Simulation summary

- La3ThP4 [Pm-3m, cubic], spin-orbit: if heavy: the bands' velocities (r2SCAN, with PBEsol's spin-orbit correction) unscreened plasma frequency ωp from the r²SCAN functional 3.26 eV
- Pu3NH5 [C2/c, monoclinic]: r2SCAN magnetic moment 0.00 μB/atom
- ordered Sr2.5Ca2.5Bi3 [Amm2, orthorhombic]: HSE06 calculated electronic band gap 0.00 eV
- Na2TlMnF8 [C2/m]: r2SCAN+U μ_Mn 3.26 μB